At the r2SCAN level, the (112) surface of Ba2BiO4 (space group I4/mmm, No. 139) shows an electron work function of 2.4 eV.

According to PBEsol, the (10-11) surface of Co3Be3SiB2 (space group P-62m, No. 189) (no spin) has an electron work function of 4.9 eV.

At the LDA level, the (110) surface of MnAgAl2 (space group P4/mmm) (9.8 Å film) shows an electron work function of 4.8 eV.

At the r2SCAN level, the (100) surface of CaNiCN (space group P4/nmm, No. 129) (6.8 Å film) shows an electron work function of 2.9 eV.

At the r2SCAN level, the (001) surface of Nb5Ga (space group Cmmm, No. 65) (outermost layer Nb2Ga, subsurface 3 Nb) shows an electron work function of 3.5 eV.

According to r2SCAN, the (310) surface of CuCr2S4 (space group Fd-3m) has an electron work function of 5.8 eV.

At the r2SCAN level, the (101) surface of Sc4GeSe3 (space group I4/mmm, No. 139) (outermost layer ScSe, subsurface ScGe) shows an electron work function of 3.1 eV.

According to r2SCAN, the (031) surface of Er3Pt (space group Pnma) has an electron work function of 3.4 eV.

At the r2SCAN level, the (100) surface of TlCu2Se2S (space group Cmc21) shows an electron work function of 5.6 eV.

According to HSE06, the (101) surface of Y5PtZn4 (space group P4/mmm, No. 123) (10.4 Å film) has an electron work function of 3.3 eV.

At the PBEsol level, the (110) surface of wolframite-type FeMoO4 (3.6 Å film) shows an electron work function of 5.5 eV.

At the rev-vdW-DF2 level, the (110) surface of Nb3MoRu2 (space group P4/mmm, No. 123) (9.0 Å film) shows an electron work function of 4.7 eV.

At the r2SCAN level, the (0001) surface of SrCu4As2 (space group R-3m, No. 166) (outermost layer half a plane of Sr, subsurface As) shows an electron work function of 2.4 eV.

At the r2SCAN level, the (201) surface of Pd4AgHg3 (space group P4/mmm, No. 123) shows an electron work function of 4.6 eV.

At the r2SCAN level, the (102) surface of ErPtGa5 (space group P4/mmm, No. 123) shows an electron work function of 4.2 eV.

According to r2SCAN, the (100) surface of Ca5Si4 (space group C2/m, No. 12) (outermost layer Ca, subsurface CaSi) has an electron work function of 2.1 eV.